DFT results

Calculations on BeCr2O4 (space group Fd-3m) with r²SCAN yield a bulk modulus of 213 GPa. With r2SCAN + spin-orbit coupling, we obtain for free holes in Sr4As2O (space group I4/mmm) a highest power factor over relaxation time (300 K) of 8.2 ×10¹⁰ W/(m K² s), a highest power factor over relaxation time (600 K) of 19 ×10¹⁰ W/(m K² s) and a highest power factor over relaxation time (900 K) of 33 ×10¹⁰ W/(m K² s). Calculations on Sc4NiPd (space group F-43m) with r²SCAN yield an absorption of a small sphere in water (400 to 700 nm) of 17 μm²/μm³ and an absorption of a small sphere in water (700 to 1350 nm) of 4.6 μm²/μm³. Calculations on the P2/c MgWO4 (11-1)/P63mc CdSe (10-10) heterojunction with r2SCAN+rVV10 with HSE06 band edges yield a valence offset (film less substrate) of -2.66 eV and a conduction offset (film less substrate) of 0.694 eV. With r2SCAN with HSE06 band edges, we obtain for PtTl on amorphous HfO2 (remark: a learned potential made the glass; doubtful) a hole barrier of 3.635 eV. Calculations on ZnSi6C6 (space group P-3m1) (non-spin-polarized) with HSE06 yield a formation energy of -0.11 eV per atom. Calculations on half-Heusler MgNiSb with r2SCAN+rVV10 yield a formation energy of -0.43 eV per atom. With r²SCAN, we obtain for CaPd2Zn3 (space group Cmcm) a resistivity times mean free path along worst axis of 32.7 ×10⁻¹⁶ Ω m². Calculations on CdIn2GeN4 (space group I-42m) (temperature: 600 K) with r²SCAN yield a median free path (heat carriers) of 97 nm, a median speed (heat carriers) of 3.1 km/s and a median lifetime (heat carriers) of 30 ps. Calculations on CsRbCdGe (space group Amm2) with r²SCAN yield an electron effective mass of 0.39 electron masses. With r2SCAN + spin-orbit coupling, we obtain for YMnCuSi2 (space group I-4m2) a magnetic anisotropy constant of -0.38 MJ/m³, a magnetic anisotropy energy of -0.19 meV per magnetic atom and a spin magnetisation of 0.50 T. With r2SCAN+rVV10, we obtain for NaPuTeSe (space group R3m) a hole mass (in the ab plane) of 0.48 m_e and a hole mass (along c) of 33 m_e. With r2SCAN + spin-orbit coupling, we obtain for Ba2PdThO6 (space group Fm-3m) a valence spin splitting of 0.00 meV, a valence spin splitting coefficient α of 0.00 eV Å, a conduction spin splitting of 0.00 meV and a conduction spin splitting coefficient α of 0.00 eV Å. Calculations on Ca2InN (space group R-3m) with r²SCAN yield an absorption of a small sphere in water (400 to 700 nm) of 37 μm²/μm³ and an absorption of a small sphere in water (700 to 1350 nm) of 4.1 μm²/μm³. With PBEsol0, we obtain for KZnCdBO3Cl2 (space group R3) (at 0.5 gigapascals) a calculated smallest direct gap of 5.997 eV. With SevenNet-0 (machine-learned potential), we obtain for Y2OS2 (space group Ibam) a formation energy of -2.59 eV per atom. With r²SCAN, we obtain for α-AgGaO2 (space group R-3m) a specific heat at 300 K of 0.383 J/(g K). Calculations on a-Ag13P9Te73Se5 with r2SCAN+rVV10 (remark: a learned potential made the glass) yield a density of 5.991 g/cm³, a Young's modulus of 24.532 GPa, a mean coordination of 3.070, a mean bond length of 2.791 Å and a formation energy of 0.106 eV/atom. Calculations on Cu2HgSiSeS2Te (space group Cm) with PBEsol yield a lowest optical phonon at the zone centre (negative if imaginary) of 26.08 cm⁻¹. Calculations on yttrium gallium garnet (Y3Ga5O12) with PET-MAD, Reuss's bound at 300 K, on a structure that the potential relaxed and DFT didn't yield a bulk modulus of 163 GPa. Experiment gives it a bulk modulus of 175 GPa (garnet, single crystal, from measured elastic constants, Brillouin scattering). Calculations on MoAl3 (space group Immm) with r²SCAN yield a shear modulus of 97 GPa and a Young's modulus of 239 GPa. With r2SCAN+rVV10, we obtain for Ia-3 In2O3 (100) on a Fm-3m PrN (100) substrate a shortest distance across of 2.08 Å. Calculations on Ga4GeSb2Se (space group I-42m) (temperature: 600 K) with r2SCAN+rVV10 yield a frequency below which heat is carried (50%) of 42 cm-1 and a frequency below which heat is carried (90%) of 87 cm-1. Calculations on kesterite Ag2ZnGeS4 (space group I-4) with r2SCAN + spin-orbit coupling yield a undoped conductivity over relaxation time (a, 900 K) of 0.0012 ×10¹⁸ per Ω m s and a undoped conductivity over relaxation time (c, 900 K) of 0.0012 ×10¹⁸ per Ω m s.